[HSE06] W2CoRu5 (space group No. 139): unit cell volume (16 atoms) = 215.3 Å³, volume per atom = 13.46 Å³
[PBEsol] TiTa5W6 (space group No. 71): cell volume V (24 atoms) = 392.9 Å³
[vdW-DF2] CaAuAgSi2 (space group No. 22): unit-cell volume = 420.8 Å³, number of formula units Z = 4, volume per atom = 21.04 Å³
[r2SCAN] CaNiGe2 (space group No. 63): unit cell volume = 291.2 Å³, number of atoms in the cell = 16, volume per atom = 18.20 Å³
[PET-MAD-S 1.6 (machine-learned potential)] Sc4Cu3AuGa4 (space group No. 6): unit-cell volume = 202.6 Å³, number of atoms in the cell = 12
[r2SCAN] Dy5InAl2 (space group I4/mcm): unit cell volume (Z = 4) = 876.8 Å³
[SevenNet-0 (machine-learned potential)] ScTi5Ru2Al4 (space group No. 107): unit cell volume (Z = 2) = 389.3 Å³
[PBEsol] Cu2InGaTe4 (space group I-42m): conventional cell volume (16 atoms) = 450.2 Å³, volume per atom = 28.14 Å³
[r2SCAN+rVV10] C5FeSe5 (space group No. 15): conventional cell volume (44 atoms) = 1081 Å³
[r2SCAN] MgRhIrGa (space group F-43m): unit-cell volume = 223.5 Å³, number of formula units Z = 4
[SevenNet-l3i5 (machine-learned potential)] Co8B3C (space group No. 89): volume of the unit cell = 103.4 Å³, number of formula units Z = 1
[PET-OMat-S (machine-learned potential)] SiGeO4 (space group No. 119): volume of the unit cell (12 atoms) = 117.8 Å³
[r2SCAN+rVV10] orthorhombic Ni2Si: unit cell volume (12 atoms) = 126.8 Å³, volume per atom = 10.57 Å³
[PBEsol] LiH (space group Fm-3m): unit cell volume (8 atoms) = 63.12 Å³
[HSE06] BaSrTiSe4 (space group P21/m): cell volume = 429.0 Å³, number of atoms in the cell = 14
[SevenNet-l3i5 (machine-learned potential)] K2SrCdBiSb (space group No. 24): cell volume V = 914.9 Å³, number of atoms in the cell = 24
[r2SCAN] Ti5Al3N8 (space group No. 12): volume of the conventional unit cell = 291.2 Å³, number of formula units Z = 2, volume per atom = 9.099 Å³
[r2SCAN] Li2Fe3Ni9BP6 (space group No. 174): unit-cell volume = 239.4 Å³, number of atoms in the cell = 21
[r2SCAN] Ga5ScN6 (space group No. 12): cell volume (Z = 2) = 235.0 Å³
[r2SCAN] MgSnN2 (space group No. 160): volume of the unit cell (hexagonal axes, Z = 3) = 168.9 Å³
[MACE-MPA-0 (machine-learned potential)] MgTiO3 perovskite (space group No. 62): unit cell volume = 202.8 Å³, number of atoms in the cell = 20, volume per atom = 10.14 Å³
[PET-OMat-S (machine-learned potential)] Ga3P2Sb (space group No. 119): volume of the conventional unit cell = 284.6 Å³, number of atoms in the cell = 12
[PBEsol] NbSnSi6C4Ge4 (space group Amm2): cell volume V (32 atoms) = 507.4 Å³
[SCAN] Zn2SSe (space group No. 115): unit cell volume = 167.2 Å³, number of formula units Z = 2
[r2SCAN+rVV10] Hf2VNbN4 (space group No. 156): unit-cell volume (Z = 1) = 84.96 Å³
[PBEsol] WMoGeSi3 (space group Amm2): unit cell volume = 164.9 Å³, number of formula units Z = 2
[MACE-MPA-0 (machine-learned potential)] Ir4Co5Ni (space group No. 187): volume of the unit cell = 127.1 Å³, number of formula units Z = 1
[r2SCAN+rVV10] Ti3AuSb5 (space group P-421m): volume of the conventional unit cell (72 atoms) = 1553 Å³
[vdW-DF-cx] NaGe2AsCl14 (space group P-31c): unit cell volume (36 atoms) = 1132 Å³
[r2SCAN+D3(BJ)] C2H6Cd (space group No. 14): cell volume (Z = 4) = 360.0 Å³, volume per atom = 10.00 Å³
[PBE] Cd3ZnO4 (space group No. 1) (remark: doubtful: the cells may differ in a second way, such as a distortion that only some of them made, so their differences needn't come from the stated change): unit cell volume = 209.8 Å³, number of formula units Z = 2
[r2SCAN] Hf2TcIr (space group No. 225): unit cell volume = 273.4 Å³, number of formula units Z = 4